First-principles data

Crystal & Symmetry & Case & Method & Remark & Formation energy at the VBM for charge state +3 [eV] & Formation energy at the VBM for charge state +2 [eV] \\
\hline
gallium tin oxide (Ga4SnO7) & Pmn21 & Ga_i defect, in the growth that favours it most & r²SCAN with HSE06 band edges & further charges may be stable & -4.08 & -2.67 \\